First-principles data

orthorhombic PbH3Br in Cmc21 | DFT-r2SCAN | m_e*: 0.40 m_e
trigonal BaSr2Te3 in P-3m1, at 600 K | r²SCAN+rVV10 | cubic anharmonic force as a percentage of the harmonic force at classical thermal displacements: 30 | 100 × τ_4ph⁻¹/τ_total⁻¹ for heat-carrying modes: 23 | percentage of κ_lat carried by phonon coherences: 6
Cs5P2Br2 in Cmce | r²SCAN+rVV10 | onset of opposite-spin states below the top of the valence band: 0.18 eV | absolute difference between majority- and minority-spin CBM energies: 1.06 eV
Te2SO7 in Pmn21, C on O's site, site 2a at 0 0.36 0.22, in the growth that favours it most | r²SCAN+rVV10 with HSE06 band edges (remark: The perfect crystal gains by a distortion that a defect or a carrier set off in another calculation, so it is probably unstable at 0 K, and these numbers are for the undistorted form) | E_f(q = +2, E_F = E_VBM): 0.21 eV | E_f(q = +1, E_F = E_VBM): 2.26 eV | E_f(q = 0, E_F = E_VBM): 4.36 eV | E_f(q = -1, E_F = E_VBM): 6.54 eV | E_f(q = -2, E_F = E_VBM): 8.98 eV
orthorhombic UNbO5 in P2221 | r²SCAN+U | nearest-neighbour Nb–O distance: 1.76 Å | nearest-neighbour U–O distance: 2.05 Å
triclinic BaFe(SeO4)2 in P-1 | r²SCAN+U | C45: 1.7 GPa | C46: 1.1 GPa | C56: 9.9 GPa
Fm-3m NdTe(100) on Pnma CuSbS2(001) | r²SCAN+rVV10 (remark: this method failed a lab check: work of separation) | work of separation: 1.50 J m-2
cubic NaPrTe2 in Fd-3m, vanadium replacing Pr | r²SCAN+rVV10 with HSE06 band edges | luminescence band width at 300 K for capture of an electron by the defect with charge 0: 0.29 eV
Be5Te3Se2 in I-4m2, I on Te's site, site 4f at 0 0.5 0.64 | DFT-HSE06 | (1+/1-) thermodynamic transition level above the valence band edge: 2.26 eV | (1+/1-) thermodynamic transition level below the conduction band edge: 0.40 eV
orthorhombic FrLi3Cl4 in Cmcm | DFT-r2SCAN | Fr-site V_zz: 17.7 ×10²¹ V/m² | asymmetry parameter η of the Fr EFG tensor: 0.01
Ca5In2P6 in Pbam | DFT-r2SCAN | root-mean-square displacement of Ca along one axis at 298 K: 0.099 Å | root-mean-square displacement of In along one axis at 298 K: 0.093 Å | root-mean-square displacement of P along one axis at 298 K: 0.092 Å
I4/mcm Ba3TiS5(001) covered by F-43m GaSb(100) | r²SCAN+rVV10 | work of separation: 0.838 J m-2 | closest atomic contact across the interface: 2.20 Å | interface dipole potential step ΔV: 1.52 eV